Computed values

## SnS2 [I-42d]
PET-OMAD-S+D3(BJ) (machine-learned potential) results
cell volume V (12 atoms): 293.8 Å³

## cubic Laves phase NdPt2
vdW-DF-cx results
cell volume V: 458.2 Å³
number of formula units Z: 8

## Y3Pd7Ag2 [#166]
r2SCAN results
cell volume V (hexagonal axes, Z = 3): 670.0 Å³
volume per atom: 18.61 Å³

## Cd3ZnSe3Te [#6]
r2SCAN results
cell volume V: 230.0 Å³
number of formula units Z: 1
volume per atom: 28.75 Å³

## IrNi2CuPtAl5 [#8]
PBEsol results
cell volume V (20 atoms): 278.6 Å³

## Sc4Sb2PSe [#123]
r2SCAN results
cell volume V: 180.8 Å³
number of formula units Z: 1
volume per atom: 22.60 Å³

## Cs2TlCuF6 [#65]
r2SCAN results
cell volume V (Z = 4): 734.4 Å³

## MnRuCo2Pt2Ni2 [#123]
SevenNet-0 (machine-learned potential) results
remark: doubtful: it relaxed to a cell whose proportions differ from the given one's by over 8%
cell volume V: 202.1 Å³
number of formula units Z: 2

## Cu2IO6 [#136]
r²SCAN+rVV10 results
cell volume V: 186.8 Å³
number of formula units Z: 2
volume per atom: 10.38 Å³

## GdCuW2O8 [P-1]
r2SCAN results
cell volume V: 301.2 Å³
number of formula units Z: 2

## MoMnHgAl9 [#187]
PBE results
cell volume V (Z = 1): 203.9 Å³

## SrCaHfTiO6 [F-43m]
r2SCAN results
cell volume V: 507.6 Å³
number of atoms in the cell: 40

## W2Mo2SSe7 [#6]
PBE+D3(BJ) results
cell volume V: 233.4 Å³
number of atoms in the cell: 12

## Ho2CN2O2 [#164]
SevenNet-l3i5 (machine-learned potential) results
cell volume V: 97.72 Å³
number of formula units Z: 1

## As [#221]
LDA results
cell volume V: 19.32 Å³
number of atoms in the cell: 1
volume per atom: 19.32 Å³

## Mn4O(CN2)3 [#5]
r2SCAN results
cell volume V: 315.3 Å³
number of atoms in the cell: 28

## YAuSi [P63mc]
PBEsol results
cell volume V: 119.6 Å³
number of formula units Z: 2

## V2Co3Ni [#5]
PET-OMat-S (machine-learned potential) results
cell volume V (Z = 2): 136.7 Å³
volume per atom: 11.40 Å³

## AuPO4 [#15]
r2SCAN results
cell volume V: 340.1 Å³
number of formula units Z: 4

## RbLiCl2 [#129]
r²SCAN+rVV10 results
cell volume V (8 atoms): 202.2 Å³

## BaSrTl2I6 [#146]
r2SCAN results
cell volume V (hexagonal axes): 1508 Å³
number of formula units Z: 3
volume per atom: 50.28 Å³

## Ga2PAs [#160]
PBEsol results
cell volume V (hexagonal axes, 24 atoms): 512.4 Å³

## Ir5Si [Cmmm]
r2SCAN results
cell volume V: 166.7 Å³
number of atoms in the cell: 12

## AlGa3N2AsSb [#25]
PET-MAD-S 1.6 (machine-learned potential) results
cell volume V: 138.7 Å³
number of formula units Z: 1

## Mg4CdHgSe6 [#1]
MACE-MPA-0 (machine-learned potential) results
cell volume V: 338.9 Å³
number of atoms in the cell: 12

## Hf2PtSe6 [#148]
HSE06+D3 results
cell volume V (hexagonal axes): 662.9 Å³
number of formula units Z: 3
volume per atom: 24.55 Å³

## LiRh2Zn3 [#65]
r2SCAN results
cell volume V: 160.7 Å³
number of formula units Z: 2

## La3LuSe4F4 [#44]
r2SCAN results
cell volume V: 604.8 Å³
number of formula units Z: 2
volume per atom: 25.20 Å³

## LaPd2As2 [#129]
r2SCAN results
cell volume V (Z = 2): 197.1 Å³

## CsLa2Br4Cl [#127]
HSE06+D3 results
cell volume V (16 atoms): 508.8 Å³

## CdSnO2 [#129]
PBE+D3(BJ) results
cell volume V (Z = 2): 129.6 Å³
volume per atom: 16.20 Å³

## CdZnTe2 [#115]
PBEsol results
cell volume V: 123.9 Å³
number of atoms in the cell: 4
volume per atom: 30.96 Å³